Simulation summary

Au4SnSb [P1] was studied in DFT-r2SCAN, where its g(EF) equals 0.35 per eV per atom.
MnPdPt₂ [P4/mmm, tetragonal] was studied in DFT-r2SCAN, where its g(EF) equals 0.79 per eV per atom.
LaYPt₂Ga₂ [P3̄m1, trigonal] was studied in DFT-r2SCAN, where its g(EF) equals 0.68 per eV per atom.
La₂Ru₃Al [P6₃/mmc, hexagonal] was studied in DFT-r2SCAN, where its g(EF) equals 0.73 per eV per atom.